compound; symmetry; system; theory; surface ionization energy [eV]
BaP8 (0 0 1) surface; P-1, no. 2; outermost layer P, subsurface P and BaP, from the bulk band edges; hybrid DFT (HSE06); 4.96